First-principles data

| Compound | Space group | Case | Theory | Remark | Result |
|---|---|---|---|---|---|
| AuAlSe2 | Ibam | Se on Al's site | r2SCAN+rVV10 with HSE06 band edges | further charges may be stable | no. of unpaired electrons for defect charge 0 1; no. of unpaired electrons for defect charge -1 0.00; no. of unpaired electrons for defect charge -3 0.00 |
| CaZn2As2 | P-3m1 | Zn on As's site | r2SCAN with HSE06 band edges | - | no. of unpaired electrons for defect charge +1 0.00; no. of unpaired electrons for defect charge 0 1; no. of unpaired electrons for defect charge -2 1; no. of unpaired electrons for defect charge -3 0.00 |
| SrLaMgTaO6 | Pc | F on O's site, site 2a at 0.0 0.48 0.79 | r2SCAN with HSE06 band edges | further charges may be stable | no. of unpaired electrons for defect charge +1 0.00; no. of unpaired electrons for defect charge 0 1 |
| BaMg₃C₄O₁₂ | R32, #155 | O self-interstitial | r2SCAN with HSE06 band edges | further charges may be stable | no. of unpaired electrons for defect charge 0 0.00; no. of unpaired electrons for defect charge -1 1; no. of unpaired electrons for defect charge -2 0.00 |